## Cd5S3Te2 in C2
GGA-PBEsol results
volume of the unit cell: 562.0 Å³
number of formula units Z: 2

## Fe3Cr3O8 in P-42m
r2SCAN+U results
volume of the unit cell (Z = 4): 597.5 Å³

## CaPbH₄ in Pmn2₁
PET-OMat-S (machine-learned potential) results
volume of the unit cell: 157.4 Å³
number of formula units Z: 2

## Zn₄CdS₄Se in I4̄m2
PET-MAD-S 1.6 (machine-learned potential) results
volume of the unit cell: 425.4 Å³
number of atoms in the cell: 20

## Ga₅In₂P₇ in R3m
PET-OMAD-S (machine-learned potential) results
volume of the unit cell (hexagonal axes): 906.9 Å³
number of formula units Z: 3

## La4Pt2ThTe8 in I-4
r2SCAN+rVV10 results
volume of the unit cell (Z = 2): 933.6 Å³

## Cu₂Ag₂Ni₃ in C2/m
EAM (force field) results
volume of the unit cell (14 atoms): 187.6 Å³

## Ca₂GeSe₄ in Cmmm
SevenNet-l3i5 (machine-learned potential) results
volume of the unit cell: 394.4 Å³
number of atoms in the cell: 14